DFT results

TaFeSi (Pnma, No. 62)
functional: r2SCAN
modulus of rigidity: 114 GPa
Young modulus: 286 GPa

SrFe4Sb12 (Im-3, No. 204)
functional: r2SCAN
modulus of rigidity: 52 GPa

Y4Pd3Zn (Pmm2, No. 25)
functional: r2SCAN
modulus of rigidity: 24.5 GPa
Young modulus: 66.7 GPa
Poisson ratio: 0.36
mass per unit volume: 6.79 g/cm^3
incompressibility K: 80.5 GPa
universal anisotropy index A^U: 0.57

Sr2YWO6 (P21/c, No. 14)
functional: r2SCAN+U
modulus of rigidity: 66.0 GPa
Young modulus: 172 GPa
Poisson ratio: 0.30
mass per unit volume: 6.47 g/cm^3
incompressibility K: 143 GPa
universal anisotropy index A^U: 0.27

Sc4CoRu2In (R-3m, No. 166)
functional: r2SCAN
modulus of rigidity: 42.5 GPa
Young modulus: 114 GPa
Poisson ratio: 0.34
mass per unit volume: 6.58 g/cm^3
incompressibility K: 115 GPa
universal anisotropy index A^U: 0.20

CaYPt4Sn2 (P-6m2, No. 187)
functional: r2SCAN
modulus of rigidity: 46.6 GPa
Young modulus: 123 GPa
Poisson ratio: 0.32
mass per unit volume: 11.7 g/cm^3
incompressibility K: 110 GPa
universal anisotropy index A^U: 0.17

La2Rh4ZnSb3 (P-4m2)
functional: r2SCAN
modulus of rigidity: 31.9 GPa
Young modulus: 88.0 GPa
Poisson ratio: 0.38
mass per unit volume: 8.88 g/cm^3
incompressibility K: 122 GPa
universal anisotropy index A^U: 1.4

Zr2MnB2 (P4/mbm, No. 127)
functional: r2SCAN
modulus of rigidity: 92 GPa